Calculations on SrAuBi (space group I41md, No. 109) with TM yield an electronic density of states near the Fermi level (within about 0.2 eV) of 0.411 states/eV per atom.

Calculations on Nb5Fe (space group P4/mmm, No. 123) (+1.6% biaxial strain parallel to (001), zero out-of-plane strain) with r2SCAN meta-GGA yield an electronic density of states near the Fermi level (within about 0.2 eV) of 1.072 states/eV per atom, a spin polarization ratio near the Fermi energy of 7.31 %, a largest local spin magnetic moment μ_spin of 2.280 μB, an energy relative to the unstrained structure of 9.726 meV per atom and an average in-plane stress (tensile positive) of 5.550 GPa.

Calculations on Ti3In2 (space group R-3m, No. 166) with LAK (remark: doubtful) yield an electronic density of states near the Fermi level (within about 0.2 eV) of 0.614 states/eV per atom, a spin polarization ratio near the Fermi energy of -36.86 % and a largest local spin magnetic moment μ_spin of 0.928 μB.

Calculations on Ta5WCo4 (space group P4/mmm, No. 123) with DFT-LDA yield an electronic density of states near the Fermi level (within about 0.2 eV) of 1.089 states/eV per atom.

With r2SCAN-L, we obtain for YHfAg4 (space group Cmmm, No. 65) an electronic density of states near the Fermi level (within about 0.2 eV) of 0.365 states/eV per atom.

Calculations on MnTlSn (space group I4mm, No. 107) with r2SCAN+SOC yield an electronic density of states near the Fermi level (within about 0.2 eV) of 0.578 states/eV per atom, a largest local spin magnetic moment μ_spin of 3.913 μB and a largest single-atom μ_orb (magnitude) of 0.008 μB.

With revTPSS, we obtain for Ga4NAs2P (space group P3m1) an electronic density of states near the Fermi level (within about 0.2 eV) of 0.069 states/eV per atom.

Calculations on AuAg3In2 (space group Amm2, No. 38) with HSE06 hybrid DFT yield an electronic density of states near the Fermi level (within about 0.2 eV) of 0.271 states/eV per atom.

Calculations on Ti2Ag (space group I4/mmm) with HSE06 hybrid DFT yield an electronic density of states near the Fermi level (within about 0.2 eV) of 0.374 states/eV per atom and a Fermi-surface average of vF of 5.284 10⁵ m/s.

With r2SCAN+SOC, we obtain for a V4N2PAs(11-20) slab (space group P-6m2, No. 187) (film thickness 4.5 Å) an electronic density of states near the Fermi level (within about 0.2 eV) of 0.681 states/eV per atom.

Calculations on La2FeHgO6 (space group R-3) with r2SCAN meta-GGA yield an electronic density of states near the Fermi level (within about 0.2 eV) of 0.139 states/eV per atom, a spin polarization ratio near the Fermi energy of 100 % and a largest local spin magnetic moment μ_spin of 3.528 μB.

Calculations on TiNiSi4 (space group P4/mmm) (+1.6% biaxial strain in the (100) plane) with SCAN+rVV10 yield an electronic density of states near the Fermi level (within about 0.2 eV) of 0.345 states/eV per atom, an energy relative to the unstrained structure of 7.581 meV per atom and an average in-plane stress (tensile positive) of 4.956 GPa.